{"compound": "Th3Au", "space_group": "Cmcm", "method": "r2SCAN+rVV10", "volume [Å³ per atom]": 29.2}
{"compound": "Ca2Cu3Ga", "space_group": "P6_3/mmc", "method": "r2SCAN", "permittivity at 633 nm (ε1)": -2.7, "permittivity at 633 nm (ε2)": 17}
{"compound": "Sr2AuCu", "space_group": "P2_1/m", "method": "r2SCAN", "density of states within about 0.4 eV of the Fermi level [states/eV per atom]": 0.514}
{"compound": "TiTc (100) (Pm-3m)/TaAs (001) (I4_1md)", "method": "r2SCAN+rVV10", "shortest distance across [Å]": 2.51, "contact potential [eV]": 0.03}
{"compound": "spinel ZnCr2Se4", "system": "neutral vacancy on the Cr sublattice (V_Cr), Cr-rich regime", "method": "r2SCAN", "change of net moment [μB]": -6}
{"compound": "LaZn9Ga3", "space_group": "C2/m", "method": "r2SCAN", "interband ε2 (0.5 eV)": 111, "interband ε2 (0.75 eV)": 68, "interband ε2 (1 eV)": 65, "interband ε2 (1.25 eV)": 57, "interband ε2 (1.5 eV)": 53, "interband ε2 (2 eV)": 36}
{"compound": "KTiO3", "space_group": "C2/m", "method": "MACE-MPA-0 (machine-learned potential)", "highest zone-centre vibration of the computed cell [cm⁻¹]": 902.2}
{"compound": "amorphous Ta52Ge48 oxide", "method": "r2SCAN+rVV10", "remark": "a learned potential made the glass", "Cahill-Pohl minimum thermal conductivity at 300 K [W/(m K)]": 0.74, "Cahill-Pohl minimum thermal conductivity at high temperature [W/(m K)]": 0.79, "longitudinal speed of sound [km/s]": 3.93, "transverse speed of sound [km/s]": 2.26}
{"compound": "Zr4CoAg", "space_group": "P4/mcc", "method": "r2SCAN", "states at the Fermi level per eV per atom of its element (Zr 4d)": 1.05, "states at the Fermi level per eV per atom of its element (Co 3d)": 0.71, "states at the Fermi level per eV per atom of its element (Ag 4d)": 0.060}
{"compound": "V3WRu2", "space_group": "P4/mmm", "method": "r2SCAN", "mean interband ε2 from 800 to 2500 nm": 65}
{"compound": "Mg6ZnCoO8", "space_group": "P4/mmm", "method": "r2SCAN+U", "nearest neighbours (Mg–O) [Å]": 2.09, "nearest neighbours (Co–O) [Å]": 2.11, "nearest neighbours (Zn–O) [Å]": 2.11}
{"compound": "C13H20O4", "space_group": "C2", "method": "r2SCAN+rVV10", "mean electron mass [electron masses]": 16.00}
{"compound": "PrMoO4", "space_group": "C2/c", "method": "r2SCAN+U", "remark": "4f levels left out", "energy above hull [meV/atom]": 0.0, "density [g/cm³]": 6.18, "net moment without 4f moments [μB per formula unit]": 0.00}
{"compound": "MgBe2Se3(22-1) surface", "space_group": "Cc", "method": "r2SCAN", "surface energy [J/m²]": 0.66}
{"compound": "AgCu2SbO4", "space_group": "I-42m", "method": "SevenNet-l3i5 (machine-learned potential)", "remark": "doubtful: it relaxed to a cell whose proportions differ from the given one's by over 8%", "lowest optical phonon at the zone centre (negative if imaginary) [cm⁻¹]": -48.00}
{"compound": "Sr3CaMg3", "space_group": "Cmmm", "method": "r2SCAN", "states at the Fermi level per eV per atom of its element (Sr 4d)": 0.96, "states at the Fermi level per eV per atom of its element (Ca 3d)": 0.71}
{"compound": "BaGa4O7", "space_group": "Pmn2_1", "method": "r2SCAN", "mean electron mass [electron masses]": 0.36}
{"compound": "Mg5Sn2Ge2", "space_group": "Cmce", "method": "r2SCAN", "interband ε2 (0.5 eV)": 48, "interband ε2 (0.75 eV)": 32, "interband ε2 (1 eV)": 25, "interband ε2 (1.25 eV)": 23, "interband ε2 (1.5 eV)": 35, "interband ε2 (2 eV)": 35}
{"compound": "orthorhombic Bi2S3", "system": "vanadium at the Bi position, 4c site (0.01, 0.25, 0.17)", "method": "r2SCAN+rVV10 with HSE06 band edges", "zero phonon line (hole capture at charge 0) [eV]": 1.01, "relaxation energy (hole capture at charge 0) [eV]": 0.58, "mean phonon energy (hole capture at charge 0) [meV]": 16, "lower bound on the Huang Rhys factor (hole capture at charge 0)": 36.5, "classical barrier to nonradiative capture (hole capture at charge 0) [eV]": 0.08, "emission peak if radiative (hole capture at charge 0) [eV]": 0.43}
{"compound": "Rb2CuMnSe4", "space_group": "Fddd", "method": "r2SCAN+SOC", "orbital moments (spins along b, Cu) [μB]": 0.022, "orbital moments (spins along b, Mn) [μB]": 0.016, "orbital moments (spins along b, Se) [μB]": 0.002, "orbital moments (spins along c, Cu) [μB]": 0.020, "orbital moments (spins along c, Mn) [μB]": 0.016, "orbital moments (spins along c, Se) [μB]": 0.001}
{"compound": "Sr2GeTe2S2", "space_group": "P2_1/m", "method": "r2SCAN+rVV10", "rms displacement along one axis at 298 K (Sr) [Å]": 0.121, "rms displacement along one axis at 298 K (Ge) [Å]": 0.101, "rms displacement along one axis at 298 K (Te) [Å]": 0.136, "rms displacement along one axis at 298 K (S) [Å]": 0.110}
{"compound": "cristobalite-type BAsO4", "system": "F at the O position (F_O)", "method": "r2SCAN with HSE06 band edges", "remark": "further charges may be stable", "zero phonon line (hole capture at charge -1) [eV]": 3.88, "relaxation energy (hole capture at charge -1) [eV]": 1.22, "mean phonon energy (hole capture at charge -1) [meV]": 86, "lower bound on the Huang Rhys factor (hole capture at charge -1)": 14.2, "classical barrier to nonradiative capture (hole capture at charge -1) [eV]": 1.44, "emission peak if radiative (hole capture at charge -1) [eV]": 2.65}
{"compound": "Cs4GeS4", "space_group": "P4_2/nmc", "method": "r2SCAN+rVV10", "mean Bader charge (Cs) [e]": 0.80, "mean Bader charge (Ge) [e]": 1.39, "mean Bader charge (S) [e]": -1.14}
{"compound": "CaAgAl4", "space_group": "C2/m", "method": "r2SCAN", "reflectance (450 nm) [%]": 69, "reflectance (550 nm) [%]": 68, "reflectance (633 nm) [%]": 69, "reflectance (650 nm) [%]": 68}
{"compound": "Sc(TeO3)F", "space_group": "Pnna", "method": "r2SCAN", "electron Frohlich coupling": 4.00, "electron polaron binding [meV]": 270, "hole Frohlich coupling": 5.62, "mean longitudinal polar phonon [meV]": 63}
{"compound": "Li3Ru2O6", "space_group": "C2/m", "method": "r2SCAN", "mean electron mass [electron masses]": 3.60}
{"compound": "Eu", "space_group": "Im-3m", "method": "optB86b-vdW", "elastic constant C33 [GPa]": 20.8, "elastic constant C44 [GPa]": 19.5, "elastic constant C66 [GPa]": 19.5}
{"compound": "NiPdPtIn", "space_group": "F-43m", "method": "r2SCAN", "permittivity at 633 nm (ε1)": -0.74, "permittivity at 633 nm (ε2)": 14}
{"compound": "VRuRhZn", "space_group": "F-43m", "method": "r2SCAN", "bulk over shear modulus": 2.25, "longitudinal sound speed [km/s]": 6.22, "transverse sound speed [km/s]": 3.29, "mean sound speed [km/s]": 3.68, "Debye temperature [K]": 463, "minimum lattice thermal conductivity [W/(m K)]": 1.3}
{"compound": "Sr2RuO5", "space_group": "Pnma", "method": "r2SCAN", "calculated band gap [eV]": 0.26}
{"compound": "ordered Ta1.5Nb0.5O3", "space_group": "P-1", "method": "PBEsol", "hole mass (harmonic mean over directions) [m_e]": 2.583, "energy of mixing from Nb2O3 and Ta2O3 in the R-3 structure [meV/atom]": -14.94}
{"compound": "CsClO3", "space_group": "R3m", "system": "holes", "method": "HSE06+SOC", "Seebeck coefficient at 300 K (doping 1e+18 per cm³) [μV/K]": 665, "Seebeck coefficient at 300 K (doping 1e+19 per cm³) [μV/K]": 467, "Seebeck coefficient at 300 K (doping 1e+20 per cm³) [μV/K]": 273, "Seebeck coefficient at 300 K (doping 1e+21 per cm³) [μV/K]": 107}